DFT results

Formula	Symmetry	Theory	Result
HfZrN2O	I4mm	DFT-r2SCAN	volume of the unit cell (10 atoms) 175.4 Å³
ordered InGa0.5Al0.5O3	P-1	DFT-r2SCAN	unit-cell volume (20 atoms) 241.0 Å³
Si4Ge3Sn	R3m	DFT-PBEsol	cell volume (hexagonal axes) 542.1 Å³; number of formula units Z 3
Zr6O2N	Pnnm	DFT-r2SCAN	cell volume 288.2 Å³; number of formula units Z 2
MnPSe4	C2/m	r2SCAN+rVV10	cell volume V (12 atoms) 255.9 Å³
CaY4Ga3	I4/mcm	DFT-r2SCAN	unit cell volume 833.9 Å³; number of formula units Z 4; volume per atom 26.06 Å³
Mg3PoSe2	Imm2	r2SCAN+rVV10	cell volume V (12 atoms) 349.0 Å³
wurtzite AlAs	-	GFN1-xTB (tight binding)	conventional cell volume 86.75 Å³; number of atoms in the cell 4
TaP	P-6m2	r2SCAN+SOC	unit-cell volume 31.53 Å³; number of formula units Z 1
CoSnF6	R-3	DFT-r2SCAN	unit cell volume (hexagonal axes) 316.3 Å³; number of atoms in the cell 24
Ca2NiTe4O10Cl2	P-1	r2SCAN+U	volume of the unit cell (Z = 1) 315.4 Å³; volume per atom 16.60 Å³
CsRbNiO2	Cmcm	DFT-HSE06	volume of the unit cell (20 atoms) 502.9 Å³; volume per atom 25.14 Å³
BaSrCuO3	C2/c	DFT-r2SCAN	unit-cell volume (Z = 4) 380.1 Å³; volume per atom 15.84 Å³
Ca2SnN2	Cmce	DFT-r2SCAN	unit cell volume 684.8 Å³; number of formula units Z 8; volume per atom 17.12 Å³
MoSn2	P6222	PET-OMat-S (machine-learned potential)	unit cell volume 179.9 Å³; number of atoms in the cell 9
Sr2IrGa	R3m	rev-vdW-DF2	unit cell volume (hexagonal axes) 385.6 Å³; number of atoms in the cell 12